DFT results

Q: What does r2SCAN+rVV10 give for CaAgSb$_2$ [P4/nmm]?
A: The real part of the dielectric function at 633 nm is -7.3 and the imaginary part of the dielectric constant at a wavelength of 633 nm is 3.9.